DFT results

When In₃AgLa₆Se₁₄ (P3, no. 143) is calculated with r2SCAN meta-GGA, the conventional cell volume is 656.6 Å³ and the number of formula units Z is 1.

When ZnHg₂SnTe₄ (P4̄m2, no. 115) is calculated with DFT (PBEsol), the conventional cell volume (Z = 1) is 279.9 Å³.

When In₆Se₂S₅ (P1̄, no. 2) is calculated with r2SCAN meta-GGA, the conventional cell volume is 302.5 Å³ and the number of formula units Z is 1.

When NdIr2Al2 (P4/nmm) is calculated with r2SCAN meta-GGA, the conventional cell volume is 184.5 Å³ and the number of atoms in the cell is 10.

When Hg₂Cd₂Te₃S (P1, no. 1) is calculated with r2SCAN meta-GGA, the conventional cell volume is 262.1 Å³ and the number of atoms in the cell is 8.

We ran r2SCAN meta-GGA on AlInBaSi (I4₁, no. 80) and found that its conventional cell volume (64 atoms) is 1693 Å³.

When InScO₃ (C2/m, no. 12) is calculated with DFT (PBE), the conventional cell volume is 258.1 Å³ and the number of atoms in the cell is 20.

When Ag₇K₂₄SbF₄₈ (P1̄, no. 2) is calculated with r2SCAN meta-GGA, the conventional cell volume is 1358 Å³ and the number of formula units Z is 1.